HSEsol gives Gd₃Ga₅O₁₂ garnet a m_spin(Gd) of 6.89 Bohr magnetons.